Q: What does r²SCAN give for ordered Ba0.5Ca0.5ZrO3 (Amm2)?
A: The cell volume V is 290.3 Å³ and the number of atoms in the cell is 20.

Task: estimate the r2SCAN+rVV10 result for RbIrS2 (R-3m).
Answer: cell volume V (hexagonal axes) 249.4 Å³, number of formula units Z 3 and volume per atom 20.78 Å³

Task: estimate the HSE06 result for Lu2Ba3O6 (I4/mmm).
Answer: cell volume V (Z = 2) 396.7 Å³ and volume per atom 18.03 Å³

Task: estimate the r2SCAN+rVV10 result for Nb2TiSe2S4 (R3m).
Answer: conventional cell volume (hexagonal axes, Z = 3) 556.7 Å³ and volume per atom 20.62 Å³

Task: estimate the PBE result for BiFeO2S (P4mm) (remark: not the ground state).
Answer: cell volume V (Z = 1) 84.48 Å³

Task: estimate the r²SCAN result for ZnAgZr6 (Pm-3).
Answer: unit-cell volume 168.0 Å³ and number of atoms in the cell 8

Q: What does r²SCAN give for RhNi5Cr2 (Immm)?
A: The unit cell volume (16 atoms) is 185.9 Å³.

Task: estimate the PBE result for InScN2 (R-3m).
Answer: unit cell volume (hexagonal axes) 148.7 Å³ and number of formula units Z 3

Task: estimate the HSE06 result for WBaN3 (P21/c).
Answer: cell volume 335.8 Å³ and number of formula units Z 4

Q: What does r²SCAN give for MnHfB4 (Cmmm)?
A: The unit-cell volume is 210.2 Å³ and the number of formula units Z is 4.

Q: What does PBEsol give for InGa3Sb3As (R3m)?
A: The volume of the unit cell (hexagonal axes, 24 atoms) is 683.7 Å³ and the volume per atom is 28.49 Å³.

Task: estimate the vdW-DF-C09 result for In2CdZnAgNaS6 (Pm).
Answer: cell volume 293.2 Å³ and number of formula units Z 1

Q: What does r2SCAN+rVV10 give for C12H8CdN2O4S (P-421m)?
A: The volume of the conventional unit cell (Z = 2) is 673.1 Å³.

Q: What does r2SCAN+rVV10 give for GeSb2O6 (P312)?
A: The unit cell volume (9 atoms) is 110.2 Å³.

Q: What does PBE give for Si7Sb (I-42m)?
A: The cell volume is 350.2 Å³ and the number of formula units Z is 2.

Q: What does r²SCAN give for TcLiRb2O4 (I-4)?
A: The volume of the conventional unit cell is 266.6 Å³ and the number of atoms in the cell is 16.

Task: estimate the MACE-MPA-0 (machine-learned potential) result for AuNaP2 (Cm).
Answer: unit cell volume 188.6 Å³ and number of atoms in the cell 8

Q: What does PBE give for La2MnFeO6 (Fm-3m)?
A: The unit cell volume (40 atoms) is 471.0 Å³.

Q: What does PBE+D3(BJ) give for SnZrSe4 (P2/m)?
A: The unit cell volume (6 atoms) is 151.1 Å³.

Task: estimate the rVV10 result for 2H β-GaSe.
Answer: volume of the conventional unit cell (Z = 4) 206.0 Å³ and volume per atom 25.75 Å³

Task: estimate the r²SCAN result for NaSr2Ga7 (C222).
Answer: conventional cell volume 440.4 Å³ and number of atoms in the cell 20

Q: What does r²SCAN give for ScNdO3 (Pnma)?
A: The volume of the unit cell is 259.6 Å³ and the number of formula units Z is 4.

Q: What does PBE give for NbTaVC3 (I4mm)?
A: The volume of the conventional unit cell (12 atoms) is 127.5 Å³.

Q: What does r²SCAN give for Sr2GeO2Te2 (C2/m)?
A: The unit cell volume is 326.5 Å³ and the number of formula units Z is 2.